1. SrMgRu₂O₈ in P-3m1: r²SCAN stiffness matrix element C11 95.8 GPa, stiffness matrix element C12 56.4 GPa, stiffness matrix element C13 37.6 GPa, stiffness matrix element C33 86.9 GPa, stiffness matrix element C44 14.6 GPa, stiffness matrix element C14 5.5 GPa
2. Li23Sr6 in Fm-3m: r²SCAN compression modulus 13 GPa
3. C₅H₁₁MnNO₆ in Cc: r²SCAN+U+rVV10 energy above the convex hull 120 meV/atom, D_calc 1.77 g cm⁻³
4. InAl2Ge2 in P-3m1: r²SCAN imaginary dielectric function ε2 (interband only) at 0.5 eV 15, imaginary dielectric function ε2 (interband only) at 0.75 eV 13, imaginary dielectric function ε2 (interband only) at 1 eV 23, imaginary dielectric function ε2 (interband only) at 1.25 eV 31, imaginary dielectric function ε2 (interband only) at 1.5 eV 23, imaginary dielectric function ε2 (interband only) at 2 eV 42